DFT results

compound	method	remark	result
tetragonal CaMoO4 (001)/cubic PbTe (100) stack	r²SCAN+rVV10 with HSE06 band edges	-	valence band discontinuity ΔE_v (positive if higher in CaMoO4) -3.87 eV; conduction band discontinuity ΔE_c (positive if higher in CaMoO4) 0.566 eV
P63/mmc SrCuAs(10-12) on I-42d MgGeAs2(110)	r²SCAN+rVV10 with HSE06 band edges	-	valence band discontinuity ΔE_v (positive if higher in SrCuAs) 0.75 eV; conduction band discontinuity ΔE_c (positive if higher in SrCuAs) -0.24 eV
tetragonal CuGaTe2 (110)/cubic GaSb (110) stack	r²SCAN+rVV10 with dielectric-dependent hybrid r²SCAN band edges	-	valence band discontinuity ΔE_v (positive if higher in CuGaTe2) -0.26 eV
tetragonal BaTiO3 (110)/tetragonal Ba2ZrO4 (001) stack	r²SCAN+rVV10 with HSE06 band edges	-	valence band discontinuity ΔE_v (positive if higher in BaTiO3) -1.02 eV; conduction band discontinuity ΔE_c (positive if higher in BaTiO3) -2.34 eV
orthorhombic SrCO3 (101)/cubic SrTe (100) stack	r²SCAN+rVV10 with HSE06 band edges	-	valence band discontinuity ΔE_v (positive if higher in SrCO3) -3.16 eV; conduction band discontinuity ΔE_c (positive if higher in SrCO3) 1.05 eV
rhombohedral NaYS2 (10-14)/cubic Si (110) stack, fit 2	r²SCAN+rVV10 with HSE06 band edges	-	valence band discontinuity ΔE_v (positive if higher in NaYS2) -2.07 eV; conduction band discontinuity ΔE_c (positive if higher in NaYS2) 0.000182 eV
trigonal BaZnO2 (10-10)/orthorhombic Ca2SnO4 (010) stack	r²SCAN+rVV10 with HSE06 band edges	-	valence band discontinuity ΔE_v (positive if higher in BaZnO2) 0.98 eV; conduction band discontinuity ΔE_c (positive if higher in BaZnO2) 0.48 eV
P-3m1 TiS2(0001) on I41/amd ScVO4(100)	r²SCAN+rVV10 with HSE06 band edges	-	valence band discontinuity ΔE_v (positive if higher in TiS2) 2.29 eV; conduction band discontinuity ΔE_c (positive if higher in TiS2) -1.23 eV
cubic Bi4Si3O12 (100)/4H SiC (11-20) stack	r²SCAN+rVV10 with HSE06 band edges	-	valence band discontinuity ΔE_v (positive if higher in Bi4Si3O12) -1.81 eV
Fm-3m CeO2(111) on Pmn21 Cu2CdSiSe4(010)	r²SCAN+rVV10 with HSE06 band edges	-	valence band discontinuity ΔE_v (positive if higher in CeO2) -2.00 eV; conduction band discontinuity ΔE_c (positive if higher in CeO2) -0.10 eV
rhombohedral RbYS2 (10-11)/trigonal Sm2O2S (01-11) stack	r²SCAN+rVV10 with HSE06 band edges	4f levels left out	valence band discontinuity ΔE_v (positive if higher in RbYS2) 0.30 eV; conduction band discontinuity ΔE_c (positive if higher in RbYS2) -0.41 eV
hexagonal MoSe2 (0001)/cubic Si (111) stack	r²SCAN+rVV10 with HSE06 band edges	-	valence band discontinuity ΔE_v (positive if higher in MoSe2) -0.25 eV; conduction band discontinuity ΔE_c (positive if higher in MoSe2) 0.04 eV